## orthorhombic InLiO$_{4}$Pb (Imma)
r²SCAN results
energy spacing of the two uppermost valence bands: 0.02 eV